PET-OMAD-S (machine-learned potential) gives gamma-CuI an aggregate compressional wave velocity V_P of 3.398 km/s, a polycrystalline transverse sound velocity of 1.594 km/s and a Debye temperature derived from elastic moduli of 179.4 K. In the lab, it shows a longitudinal speed of sound of 2.797 km/s (zincblende, single crystal, 300 K, Hill average of single-crystal constants, ultrasonic pulse) and a Debye temperature of 181 K (zincblende).
PBEsol predicts that TiTaRe2 (space group P4mm) has a lowest ω_opt(Γ) (< 0 if imaginary) of 114.4 cm^-1, a phonon-limited basal-plane resistivity at 300 K of 8.215 uOhm cm, a c-axis electron-phonon resistivity at 300 K of 10.16 uOhm cm, an electron-phonon coupling strength λ of 0.269 and a mean free path of electrons at 300 K of 12.74 nm.
r²SCAN gives MgZr3Fe8 (space group R3m) a degree of spin polarization of the current of 47 %, an ω_p,min over all directions of 2.38 eV, a ħω_p (largest principal component) of 2.63 eV, a resistivity–mean free path product of 25.3 10⁻¹⁶ Ω m², a best-axis ρλ product of 23.8 10⁻¹⁶ Ω m² and a worst-axis ρλ product of 28.8 10⁻¹⁶ Ω m².
r2SCAN+U+rVV10 gives KMnO2 (space group P2_1/m) a volume per atom of 13.1 A^3/atom.
r2SCAN+rVV10 gives Sr2Pb (space group Fm-3m) a volumetric mass density of 4.93 g/cm3, an E_hull (compound itself excluded from the hull) of 38 meV/atom and a cohesive energy of the solid of 3.01 eV atom⁻¹.
r²SCAN gives K3Cr2VO6 (space group C2/m) a volumetric mass density of 4.23 g/cm3 and a cohesive energy of the solid of 4.79 eV atom⁻¹.
r²SCAN gives FeNiB2 (space group P21/m) a mean density of states in a window of roughly ±0.2 eV centred on E_F of 0.320 states/eV per atom.
r²SCAN gives Sr2NiH6 (space group I4/mmm) a volume per atom of 11.4 A^3/atom.
r²SCAN gives TlCr2Te4 (space group Fd-3m) a volumetric mass density of 6.38 g/cm3, an E_hull (compound itself excluded from the hull) of 37 meV/atom, a cohesive energy of the solid of 2.97 eV atom⁻¹ and a total density of states (TDOS) at E_F of 0.21 per eV per atom.
PET-OMat-S (machine-learned potential) predicts that Al3Ga2P3As2 (space group R3m) has an elastic stiffness c44 of 38.97 GPa, a Poisson's ratio (Voigt–Reuss–Hill average) of 0.247, an empirical Vickers hardness estimate of 6.679 GPa, an aggregate compressional wave velocity V_P of 6.124 km/s, a polycrystalline transverse sound velocity of 3.551 km/s and a Debye temperature derived from elastic moduli of 419.2 K.
r²SCAN gives YMnCo4 (space group P63mc) a volumetric mass density of 7.52 g/cm3, a cohesive energy of the solid of 4.49 eV atom⁻¹ and a total density of states (TDOS) at E_F of 0.75 per eV per atom.
r²SCAN gives MgAl2Ge3 (space group P2/m) a volume per atom of 17.8 A^3/atom.
WC gives WMoCSi (space group Pmm2) a mean density of states in a window of roughly ±0.2 eV centred on E_F of 0.470 states/eV per atom and a ⟨v_F⟩ of 3.852 10⁵ m/s.
r²SCAN predicts that Pb2FeSbO6 (space group R3) has a magnetic moment per atom of 0.00 μB/atom.
r²SCAN predicts that PrZnH (space group P4/mmm) has a ΔH_f of -0.34 eV atom⁻¹.
r²SCAN gives HfZr2O (space group P6_3/mmc) a ΔH_f of -1.38 eV atom⁻¹.